Computed values

Task: estimate the r²SCAN result for K3Ag3ZnF8 (R-3m).
Answer: formation energy per atom -2.14 eV atom⁻¹

Task: estimate the r2SCAN+rVV10 result for NH4In(C2O4)2·2H2O (P6222).
Answer: average N vibrational frequency ωav 614 cm-1, average H vibrational frequency ωav 1715 cm-1, average In vibrational frequency ωav 164 cm-1, average C vibrational frequency ωav 974 cm-1 and average O vibrational frequency ωav 484 cm-1

Q: What does r²SCAN give for SrAuGe (P63/mmc)?
A: The net magnetization is 0.09 μ_B/atom.

Q: What does r²SCAN give for AgPH2Se4 (P1)?
A: The CBM effective mass is 1.30 m₀.

Q: What does HSE give for Nb on Hf's site in MgHf2O5 (Cmcm)?
A: The trap level Et − Ev (+/0) is 3.99 eV, the trap depth Ec − Et (+/0) is 2.46 eV, the trap level Et − Ev (0/-) is 5.22 eV, the trap depth Ec − Et (0/-) is 1.23 eV, the trap level Et − Ev (-/2-) is 6.37 eV and the trap depth Ec − Et (-/2-) is 0.08 eV.

Task: estimate the r²SCAN result for Ba4ZnTiTa2O12 (I41/amd).
Answer: average volume per atom 13.5 A^3/atom

Q: What does r2SCAN+rVV10 give for Cmcm TaB(010)/Fm-3m ZrB12(100)?
A: The work of interfacial separation is 4.92 J/m2, the shortest film–substrate distance is 1.88 Å and the contact potential Vc is -0.99 eV.

Task: estimate the r2SCAN+rVV10 result for Ag3NbS4 (P-43m).
Answer: shear modulus G 11.4 GPa, Young's modulus 29.9 GPa, transverse contraction ratio 0.31, density ρ 4.21 g/cm^3, B 26.8 GPa and A^U 2.5

Q: What does r²SCAN give for a (110)-oriented rock-salt scandium monosulfide surface (ScS termination above ScS)?
A: The vertical relaxation of surface scandium (negative towards the centre of the slab) is -0.26 Å and the vertical relaxation of surface sulfur (negative towards the centre of the slab) is 0.09 Å.

Q: What does r2SCAN+rVV10 give for LiCeBiS4 (Imma)?
A: The Li–S nearest-neighbor distance is 2.56 Å, the Ce–S nearest-neighbor distance is 2.70 Å and the Bi–S nearest-neighbor distance is 2.80 Å.

Task: estimate the r2SCAN+U result for Ca(VO)2(PO4)2·4H2O (P1).
Answer: mean atoms-in-molecules (AIM) basin volume for Ca 12.1 Å^3, mean atoms-in-molecules (AIM) basin volume for V 7.4 Å^3, mean atoms-in-molecules (AIM) basin volume for H 1.7 Å^3, mean atoms-in-molecules (AIM) basin volume for P 2.7 Å^3 and mean atoms-in-molecules (AIM) basin volume for O 14.8 Å^3

Q: What does r²SCAN give for FeCo5 (P-62m)?
A: The formation energy per atom is 0.06 eV atom⁻¹.

Q: What does r²SCAN give for CrB on CdZnTe2(110)?
A: The interface energy E_int is 2.19 J/m2.

Q: What does r²SCAN give for BaLaCdNbO6 (P1)?
A: The energy above the hull (EAH) is 32 meV atom⁻¹, the cohesion energy is 5.98 eV atom⁻¹ and the density ρ is 6.65 g/cm^3.

Task: estimate the GGA-PBEsol result for a (10-11)-oriented BaFe2H6 surface (P6/mmm) (slab thickness = 9.2 Å).
Answer: vacuum work function 3.58 eV

Q: What does r2SCAN+U give for Sr3ScCrO6 (R-3c) (at a temperature of 300 K)?
A: The median velocity of phonons carrying heat along the worst-conducting direction is 2.5 km/s and the median relaxation time of heat-carrying phonons along the lowest-κ direction is 8.2 ps.